DFT results

With r2SCAN, we obtain for orthorhombic Sc2Pt4AlGe (space group Amm2) a bulk modulus B of 167 GPa.

With r²SCAN+rVV10, we obtain for triclinic C6H9IS3 (space group P-1) a bulk modulus B of 11 GPa.